Calculated properties

Formula, Space group, System, Theory, Remark, Result
Cu2CdSiTeS3, #8, "(111) surface, S-terminated, with Si beneath, from the bulk band edges", DFT (r2SCAN), -, surface ionisation energy 5.10 eV
Rb2MnU3O11, #167, T/K = 600, r2SCAN+U, -, "κ_L,a 1.4 W m-1 K-1; lattice contribution to the b-axis thermal conductivity 1.4 W m-1 K-1; κ_ph ∥ c 1.5 W m-1 K-1"
Mg4VO5, #164, -, r2SCAN+U, -, mass per unit volume 4.00 g/cc; energy above the lowest-energy combination of other phases 51 meV atom⁻¹
La2RuPd3As4, #115, -, DFT (r2SCAN), -, principal EFG component V_zz at the La site 1.29 ×10²¹ V/m²; η_Q(La) 0.12; absolute value of the nuclear quadrupole coupling constant of lanthanum 6.44 MHz; highest pure quadrupole resonance frequency of lanthanum 1.38 MHz; principal EFG component V_zz at the Ru site -6.52 ×10²¹ V/m²; η_Q(Ru) 0.00
thallium lead iodide, #63, -, r2SCAN+rVV10, -, formation energy per atom -0.73 eV per atom
SrIn8, #139, -, DFT (r2SCAN), -, shear modulus 6.4 GPa; modulus of elasticity in tension 18.3 GPa; Poisson ratio (ν) 0.42; mass per unit volume 6.77 g/cc; incompressibility K 38.0 GPa; Ranganathan–Ostoja-Starzewski anisotropy index 6.8
Ba3P4O13, P-1, at 300 K, DFT (r2SCAN), -, lattice contribution to the b-axis thermal conductivity 0.81 W m-1 K-1
"iron-tantalum-phosphorus metallic glass (78 at.% Fe, 10 at.% Ta and 12 at.% P)", -, -, DFT (r2SCAN), a learned potential made the glass, harmonic specific heat at 500 K 0.369 J/g·K; harmonic specific heat at 600 K 0.373 J/g·K